CaYPt₂ [Fm3̄m], Au atom occupying a Pt lattice site, 1/16 substitution by hybrid DFT (HSE06) (remark: doubtful) => substitution energy E_sub 0.80 eV
Ag₂CO₃ [P6̄], B atom occupying a C lattice site (site 1 of 3), 1/6 substitution by r²SCAN+D3(BJ)-ATM (remark: doubtful: it includes the strain energy of another functional's geometry) => substitution energy E_sub -2.06 eV
ZnAl₂SnN₄ [Pm], Bi atom occupying a Sn lattice site, 1/4 substitution by DFT (LDA) (remark: doubtful: it includes the strain energy of another functional's geometry) => substitution energy E_sub 3.26 eV
LaRhAgGa₂ [Cmme], Li atom occupying an Ag lattice site, 1/6 substitution by SevenNet-l3i5 (machine-learned potential) => substitution energy E_sub -0.05 eV
Ca4Pd2N [I4/mmm], P substituting for N, 1 in 5 by DFT (r2SCAN) => substitution energy E_sub 1.14 eV
Pt₃In₂ [P6₃/mmc], Bi atom occupying an In lattice site (site 3 of 3), 1/16 substitution by DFT-PBEsol => substitution energy E_sub 1.21 eV
ε-W₂C, Sc atom occupying a W lattice site, 1/18 substitution by N12 => substitution energy E_sub -1.22 eV
Mg₆Pt₅Au [P2/m], Sn atom occupying a Mg lattice site (next to 2 Au, 4 Mg and 6 Pt), 1/12 substitution by SOGGA11 (remark: doubtful: it includes the strain energy of another functional's geometry) => substitution energy E_sub 0.71 eV